Calculated properties

When Fe6AlB2 (Immm) is calculated with r2SCAN, the distance to the convex hull is 89 meV atom⁻¹, the atomisation energy per atom is 5.03 eV per atom, the electronic DOS g(EF) is 0.50 per eV per atom, the unrenormalized Sommerfeld coefficient γ0 is 10.53 mJ/(mol K²) and the mass density is 6.85 g cm⁻³.